DFT results

r²SCAN gives tetragonal Ge4Ir3La2Zn (P-4m2, No. 115) an energy above hull of 52 meV/atom, a cohesive energy of 5.38 eV/atom, a states at Fermi level of 0.56 per eV per atom, an unenhanced Sommerfeld coefficient of 13.2 mJ/(mol K²), a density of 10.57 g/cm³ and a formation energy with spin-orbit coupling of -0.754 eV/atom. r²SCAN gives Ti2MnIr (P4/mmm) an energy above hull of 15 meV/atom, a cohesive energy of 5.60 eV/atom, a states at Fermi level of 0.16 per eV per atom, an unenhanced Sommerfeld coefficient of 1.48 mJ/(mol K²), a density of 10.29 g/cm³ and a formation energy with spin-orbit coupling of -0.664 eV/atom. r²SCAN gives monoclinic Ba8Pd4Sr (C2/m, No. 12) an energy above hull of 22 meV/atom, a cohesive energy of 3.06 eV/atom, a states at Fermi level of 0.55 per eV per atom, an unenhanced Sommerfeld coefficient of 16.8 mJ/(mol K²) and a density of 4.41 g/cm³. r²SCAN predicts that Ti4PdAl5 (P4/mmm) has an energy above hull of 16 meV/atom, a cohesive energy of 4.62 eV/atom, a states at Fermi level of 0.64 per eV per atom, an unenhanced Sommerfeld coefficient of 15.1 mJ/(mol K²) and a density of 4.57 g/cm³. r²SCAN predicts that tetragonal BaPt2Zn9 (I41/amd, No. 141) has an energy above hull of 0.0 meV/atom, a cohesive energy of 2.64 eV/atom, a states at Fermi level of 0.47 per eV per atom, an unenhanced Sommerfeld coefficient of 13.4 mJ/(mol K²), a density of 9.21 g/cm³ and a formation energy with spin-orbit coupling of -0.415 eV/atom. r²SCAN gives PdPt2Zn (P21/m) an energy above hull of 38 meV/atom, a cohesive energy of 4.57 eV/atom, a states at Fermi level of 0.74 per eV per atom, an unenhanced Sommerfeld coefficient of 7.00 mJ/(mol K²), a density of 15.84 g/cm³ and a formation energy with spin-orbit coupling of -0.324 eV/atom. r2SCAN+rVV10 gives monoclinic CrSn2Te6Tl3 (C2/m, No. 12) an energy above hull of 18 meV/atom, a cohesive energy of 3.06 eV/atom, a states at Fermi level of 0.38 per eV per atom, an unenhanced Sommerfeld coefficient of 10.8 mJ/(mol K²), a density of 7.45 g/cm³ and a formation energy with spin-orbit coupling of -0.304 eV/atom. r2SCAN+rVV10 gives RbGdCuSe3 (Cmcm) an energy above hull of 48 meV/atom, a cohesive energy of 4.25 eV/atom, a states at Fermi level of 0.57 per eV per atom, an unenhanced Sommerfeld coefficient of 8.10 mJ/(mol K²) and a density of 5.50 g/cm³. r²SCAN gives Rh5Ga6 (Immm) an energy above hull of 10 meV/atom, a cohesive energy of 4.70 eV/atom, a states at Fermi level of 0.30 per eV per atom, an unenhanced Sommerfeld coefficient of 7.7 mJ/(mol K²) and a density of 9.85 g/cm³. r²SCAN predicts that Ca2IrZn3 (P63/mmc) has an energy above hull of 0.0 meV/atom, a cohesive energy of 3.05 eV/atom, a states at Fermi level of 0.58 per eV per atom, an unenhanced Sommerfeld coefficient of 8.16 mJ/(mol K²), a density of 7.00 g/cm³ and a formation energy with spin-orbit coupling of -0.430 eV/atom. r²SCAN gives cubic AuMgPdSn (F-43m, No. 216) an energy above hull of 92 meV/atom, a cohesive energy of 3.59 eV/atom, a states at Fermi level of 0.25 per eV per atom, an unenhanced Sommerfeld coefficient of 2.40 mJ/(mol K²), a density of 10.38 g/cm³ and a formation energy with spin-orbit coupling of -0.465 eV/atom. r²SCAN gives tetragonal InNRuSr2 (P4/mmm, No. 123) an energy above hull of 105 meV/atom, a cohesive energy of 3.88 eV/atom, a states at Fermi level of 0.37 per eV per atom, an unenhanced Sommerfeld coefficient of 4.40 mJ/(mol K²) and a density of 5.87 g/cm³. r²SCAN gives cubic Ni2ZnZr (Fm-3m, No. 225) an energy above hull of 39 meV/atom, a cohesive energy of 4.51 eV/atom, a states at Fermi level of 0.65 per eV per atom, an unenhanced Sommerfeld coefficient of 6.12 mJ/(mol K²) and a density of 8.22 g/cm³. r²SCAN predicts that tetragonal Ga2Ni2Sr (I4/mmm, No. 139) has an energy above hull of 49 meV/atom, a cohesive energy of 3.75 eV/atom, a states at Fermi level of 0.68 per eV per atom, an unenhanced Sommerfeld coefficient of 8.05 mJ/(mol K²) and a density of 6.30 g/cm³. r²SCAN gives hexagonal RhZn5 (P-62m, No. 189) an energy above hull of 60 meV/atom, a cohesive energy of 2.36 eV/atom, a states at Fermi level of 0.35 per eV per atom, an unenhanced Sommerfeld coefficient of 4.92 mJ/(mol K²) and a density of 8.72 g/cm³. r²SCAN gives tetragonal InPSr4 (P4/mmm, No. 123) an energy above hull of 76 meV/atom, a cohesive energy of 2.84 eV/atom, a states at Fermi level of 0.45 per eV per atom, an unenhanced Sommerfeld coefficient of 6.36 mJ/(mol K²) and a density of 3.59 g/cm³. r²SCAN predicts that monoclinic AlAu11La (C2/m, No. 12) has an energy above hull of 15 meV/atom, a cohesive energy of 3.80 eV/atom, a states at Fermi level of 0.28 per eV per atom, an unenhanced Sommerfeld coefficient of 8.7 mJ/(mol K²), a density of 15.68 g/cm³ and a formation energy with spin-orbit coupling of -0.334 eV/atom. r²SCAN predicts that tetragonal Ru5Si2SnZr2 (P4/mbm, No. 127) has an energy above hull of 0.0 meV/atom, a cohesive energy of 6.27 eV/atom, a states at Fermi level of 0.22 per eV per atom, an unenhanced Sommerfeld coefficient of 5.1 mJ/(mol K²), a density of 9.18 g/cm³ and a formation energy with spin-orbit coupling of -0.719 eV/atom. r²SCAN predicts that monoclinic Cr2Rb3S6U (C2/m, No. 12) has an energy above hull of 45 meV/atom, a cohesive energy of 4.08 eV/atom, a states at Fermi level of 0.11 per eV per atom, an unenhanced Sommerfeld coefficient of 3.0 mJ/(mol K²), a density of 4.55 g/cm³ and a formation energy with spin-orbit coupling of -1.377 eV/atom. r²SCAN gives orthorhombic Ag7Mg2 (Cmcm, No. 63) an energy above hull of 14 meV/atom, a cohesive energy of 2.71 eV/atom, a states at Fermi level of 0.25 per eV per atom, an unenhanced Sommerfeld coefficient of 5.22 mJ/(mol K²) and a density of 8.48 g/cm³. r2SCAN+rVV10 gives Ag2AuTe5 (C2/m) an energy above hull of 68 meV/atom, a cohesive energy of 2.84 eV/atom, a states at Fermi level of 0.27 per eV per atom, an unenhanced Sommerfeld coefficient of 5.20 mJ/(mol K²), a density of 8.23 g/cm³ and a formation energy with spin-orbit coupling of 0.002 eV/atom. r²SCAN gives monoclinic CaPtY (C2/m, No. 12) an energy above hull of 62 meV/atom, a cohesive energy of 4.82 eV/atom, a states at Fermi level of 0.90 per eV per atom, an unenhanced Sommerfeld coefficient of 6.36 mJ/(mol K²), a density of 6.14 g/cm³ and a formation energy with spin-orbit coupling of -0.842 eV/atom. r²SCAN gives Ca2Pd2In (Cmmm) an energy above hull of 71 meV/atom, a cohesive energy of 3.65 eV/atom, a states at Fermi level of 0.43 per eV per atom, an unenhanced Sommerfeld coefficient of 5.00 mJ/(mol K²) and a density of 5.72 g/cm³. r²SCAN gives tetragonal CoRh4Y5 (P4/mmm, No. 123) an energy above hull of 17 meV/atom, a cohesive energy of 5.43 eV/atom, a states at Fermi level of 0.37 per eV per atom, an unenhanced Sommerfeld coefficient of 8.7 mJ/(mol K²) and a density of 7.64 g/cm³. r²SCAN gives La4O2Se3 (C2/m) an energy above hull of 85 meV/atom, a cohesive energy of 6.03 eV/atom, a states at Fermi level of 0.36 per eV per atom, an unenhanced Sommerfeld coefficient of 7.65 mJ/(mol K²) and a density of 6.34 g/cm³. r2SCAN+rVV10 gives MgIn4Bi2 (Cmmm) an energy above hull of 85 meV/atom, a cohesive energy of 2.50 eV/atom, a states at Fermi level of 0.47 per eV per atom, an unenhanced Sommerfeld coefficient of 7.84 mJ/(mol K²), a density of 7.63 g/cm³ and a formation energy with spin-orbit coupling of -0.008 eV/atom. r²SCAN predicts that monoclinic MgPd6Sb2 (C2/m, No. 12) has an energy above hull of 46 meV/atom, a cohesive energy of 3.98 eV/atom, a states at Fermi level of 0.39 per eV per atom, an unenhanced Sommerfeld coefficient of 8.28 mJ/(mol K²), a density of 10.17 g/cm³ and a formation energy with spin-orbit coupling of -0.479 eV/atom. r²SCAN predicts that hexagonal Ca2Ga (P-62m, No. 189) has an energy above hull of 47 meV/atom, a cohesive energy of 2.69 eV/atom, a states at Fermi level of 0.75 per eV per atom, an unenhanced Sommerfeld coefficient of 5.28 mJ/(mol K²) and a density of 2.78 g/cm³. r²SCAN gives Ca5Cu2Sn (I4/mcm) an energy above hull of 20 meV/atom, a cohesive energy of 3.01 eV/atom, a states at Fermi level of 0.41 per eV per atom, an unenhanced Sommerfeld coefficient of 7.76 mJ/(mol K²), a density of 3.25 g/cm³ and a formation energy with spin-orbit coupling of -0.327 eV/atom. r²SCAN gives Co2CrGe Heusler alloy an energy above hull of 0.0 meV/atom, a cohesive energy of 4.30 eV/atom, a states at Fermi level of 0.49 per eV per atom, an unenhanced Sommerfeld coefficient of 4.60 mJ/(mol K²) and a density of 8.75 g/cm³. r²SCAN gives monoclinic AlAu6Cu2 (C2/m, No. 12) an energy above hull of 23 meV/atom, a cohesive energy of 3.67 eV/atom, a states at Fermi level of 0.27 per eV per atom, an unenhanced Sommerfeld coefficient of 5.76 mJ/(mol K²), a density of 15.49 g/cm³ and a formation energy with spin-orbit coupling of -0.140 eV/atom. r²SCAN predicts that orthorhombic Ca3Ni3Zn (Cmcm, No. 63) has an energy above hull of 5 meV/atom, a cohesive energy of 3.27 eV/atom, a states at Fermi level of 0.51 per eV per atom, an unenhanced Sommerfeld coefficient of 8.47 mJ/(mol K²) and a density of 4.36 g/cm³.